Computed values

Mg6CuGa [I4/mmm]; SevenNet-0 (machine-learned potential); cell volume V (16 atoms) 320.2 Å³
ordered CdSe0.25Te0.75 [P3m1]; RPBE; cell volume V 293.7 Å³; number of atoms in the cell 8; volume per atom 36.71 Å³
LiTiZnGa [Pmmm]; HSEsol; cell volume V (Z = 1) 58.66 Å³
BaSr2Ca15 [C2/m]; r²SCAN; cell volume V 1641 Å³; number of formula units Z 2; volume per atom 45.58 Å³
KUTiTe5 [Pmma]; r2SCAN+rVV10; cell volume V (Z = 2) 515.5 Å³
HfMoN2 [P-6m2]; SevenNet-0 (machine-learned potential); cell volume V (Z = 1) 51.25 Å³
NbP [R3m]; AM05; cell volume V (hexagonal axes) 187.2 Å³; number of formula units Z 6; volume per atom 15.60 Å³
TlBaTaS4 [P2_1/m]; r2SCAN+rVV10; cell volume V (14 atoms) 413.7 Å³; volume per atom 29.55 Å³
Ag2AuSn [Fm-3m]; LDA; cell volume V (Z = 4) 286.3 Å³
SrGeF6 [Fm-3m]; rev-vdW-DF2; cell volume V (32 atoms) 611.1 Å³
CaNiN [P4_2/mmc]; r²SCAN; cell volume V (Z = 2) 87.54 Å³
CoRh2Sn3 [Amm2]; r²SCAN; cell volume V (Z = 2) 222.8 Å³
KNaLiAg3P2 [R3m]; PBEsol; cell volume V (hexagonal axes) 518.4 Å³; number of formula units Z 3
Rb2Zn3(SeO3)4 [P2_1/c]; r2SCAN+D4; cell volume V (Z = 4) 1439 Å³
AgAl2PSeS [Cmc21]; HSE06; cell volume V (Z = 4) 531.4 Å³
RuCu5Al [R3m]; PET-OMAD-S (machine-learned potential); cell volume V (hexagonal axes) 256.6 Å³; number of atoms in the cell 21
YIn3O6 [R3]; PBEsol; cell volume V (hexagonal axes) 392.5 Å³; number of formula units Z 3
ZrMoGe [Cmce]; r²SCAN; cell volume V (24 atoms) 425.3 Å³; volume per atom 17.72 Å³
Pr2CuO4 [I4/mmm]; PBEsol; cell volume V 179.0 Å³; number of atoms in the cell 14
Ba5Bi2O2 [P4/mmm]; SevenNet-0 (machine-learned potential); cell volume V 324.0 Å³; number of atoms in the cell 9
MgFe3Cu2Al4 [P4/mmm]; rev-vdW-DF2; cell volume V 126.4 Å³; number of atoms in the cell 10; volume per atom 12.64 Å³
KIrTe2 [P-3m1]; r2SCAN+D3(BJ)-ATM; cell volume V (4 atoms) 111.0 Å³
Ge2SSe [R-3m]; optB88-vdW; cell volume V (hexagonal axes) 266.1 Å³; number of formula units Z 3
CO2 [P2_1]; optB86b-vdW; cell volume V (Z = 20) 664.8 Å³; volume per atom 11.08 Å³